Calculated properties

MS1 predicts that InAlN2 [Pmm2] has a unit cell volume of 154.7 Å³ and a number of formula units Z of 3.

r²SCAN gives Ni6Ga7 [R-3] a unit cell volume (hexagonal axes) of 487.1 Å³ and a number of atoms in the cell of 39.

r²SCAN gives Mn3Fe3Ge2 [P-6m2] a unit cell volume of 104.2 Å³ and a number of formula units Z of 1.

r²SCAN predicts that LiPtRhO4 [P21/m] has a cell volume (28 atoms) of 318.1 Å³.

GGA-PBEsol gives MgCdTe2 [Cm] a volume of the unit cell of 540.0 Å³ and a number of formula units Z of 4.

r²SCAN gives Y2Ni2In [Cmmm] a cell volume V of 203.4 Å³ and a number of atoms in the cell of 10.

r²SCAN predicts that Au4MoO4 [P2/c] has a unit cell volume of 1058 Å³, a number of atoms in the cell of 72 and a volume per atom of 14.70 Å³.

r2SCAN-L gives Al2BN2P [P3m1] a unit cell volume (12 atoms) of 135.0 Å³.

GGA-PBEsol predicts that AgCu2In4 [Fmm2] has a unit cell volume of 541.1 Å³ and a number of formula units Z of 4.

r²SCAN predicts that CdSn3Te4 [P-43m] has a cell volume V (Z = 1) of 346.2 Å³ and a volume per atom of 43.27 Å³.

r²SCAN gives orthorhombic Ba2ErCu3O7 a unit cell volume (13 atoms) of 170.6 Å³.

GGA-PBEsol predicts that GeMo3C3Sn [Amm2] has a cell volume V (16 atoms) of 248.0 Å³.